DFT results

B3 Bi2 Li3 O9 (space group P21/c) / r2SCANh / unit cell volume 736.4 Å³ / number of atoms in the cell 68
Co6 Ni1 Pd1 (space group Pmm2) / PET-OMat-S (machine-learned potential) / unit cell volume 91.66 Å³ / number of formula units Z 1
SnCd2Se3 (space group I4/mmm) / DFT-LDA / unit cell volume 275.7 Å³ / number of atoms in the cell 12
Bi2 O2 Te1 (space group I4/mmm) / DFT-LDA / unit cell volume 194.9 Å³ / number of atoms in the cell 10
wurtzite SiGe (space group P63mc) / DFT-LDA / unit cell volume (4 atoms) 82.28 Å³ / volume per atom 20.57 Å³
double perovskite Cs2AgInF6 (space group Fm-3m) / r2SCAN meta-GGA / unit cell volume (Z = 4) 743.1 Å³
purple plague (AuAl2) / r2SCAN meta-GGA / unit cell volume (12 atoms) 218.3 Å³
As2 Ba1 Cu1 Sr1 (space group Cmc21) / DFT (PBEsol) / unit cell volume (20 atoms) 539.8 Å³
ZrCo2Sb2 (space group P-3m1) / MACE-MPA-0 (machine-learned potential) / unit cell volume 93.72 Å³ / number of atoms in the cell 5 / volume per atom 18.74 Å³
Ag3InP2O8 (space group C2/m) / HSE06 hybrid DFT / unit cell volume 358.6 Å³ / number of formula units Z 2 / volume per atom 12.81 Å³
Bi2 Pd2 Se1 Te1 (space group P21) / r2SCAN meta-GGA / unit cell volume 290.3 Å³ / number of formula units Z 2
Re1 Ta2 W1 Zr2 (space group C2/m) / DFT (PBE) / unit cell volume (12 atoms) 231.2 Å³ / volume per atom 19.27 Å³